Computed values

r²SCAN+rVV10 predicts that C6H2NF5 in Cc has an energy above hull of 315 meV/atom, a cohesive energy of 5.02 eV/atom and a density of 2.13 g/cm³.
r²SCAN+rVV10 predicts that TlCd2InCl8 in C2/m has an energy above hull of 82 meV/atom, a cohesive energy of 2.85 eV/atom, a density of 4.19 g/cm³ and a formation energy with spin-orbit coupling of -1.320 eV/atom.